First-principles data

## Y3AlF12 [Im-3m]
r²SCAN results
unit cell volume: 588.1 Å³
number of atoms in the cell: 32
volume per atom: 18.38 Å³

## BaSr4O5 [C2/m]
r²SCAN results
cell volume V: 359.8 Å³
number of atoms in the cell: 20
volume per atom: 17.99 Å³

## Hg4S2SeTe [R3m]
HSE results
volume of the unit cell (hexagonal axes): 697.4 Å³
number of formula units Z: 3

## LiCaCl3 [Cmc21]
r2SCAN+D3(BJ) results
unit cell volume (20 atoms): 438.5 Å³

## RhSbS [P213]
r2SCAN+rVV10 results
unit-cell volume (12 atoms): 221.2 Å³

## BaWF6 [Fm-3m]
LDA results
conventional cell volume: 702.2 Å³
number of atoms in the cell: 32
volume per atom: 21.94 Å³

## theta-Fe4Al13 [C2/m]
r²SCAN results
conventional cell volume: 1437 Å³
number of atoms in the cell: 102
volume per atom: 14.09 Å³

## WCoPt2 [I4/mmm]
EAM (force field) results
unit-cell volume: 116.6 Å³
number of formula units Z: 2

## AuCo4Al5 [Cm]
PET-OMat-S (machine-learned potential) results
unit cell volume (20 atoms): 273.5 Å³
volume per atom: 13.67 Å³

## Ni7Pd9 [I4/mmm]
HISS results
remark: doubtful: it relaxed to a cell whose proportions differ from the given one's by over 8%
conventional cell volume (32 atoms): 448.2 Å³

## Sc5RuPd4 [P4/mmm]
SevenNet-l3i5 (machine-learned potential) results
volume of the conventional unit cell (Z = 1): 178.8 Å³

## Ag2SnSe2S [Cmc21]
r2SCANh results
unit-cell volume: 637.2 Å³
number of atoms in the cell: 24

## CB4Cl6O [R3m]
PET-OMAD-S+D3(BJ) (machine-learned potential) results
conventional cell volume (hexagonal axes): 742.5 Å³
number of formula units Z: 3

## Rb2ThMo3O12 [C2/c]
r2SCANh results
unit-cell volume: 1184 Å³
number of formula units Z: 4

## Li2Pt3B [P4332]
PBE+D3 results
unit cell volume (Z = 4): 307.0 Å³
volume per atom: 12.79 Å³

## Ba2STe [P4/mmm]
r²SCAN results
cell volume V: 155.7 Å³
number of formula units Z: 1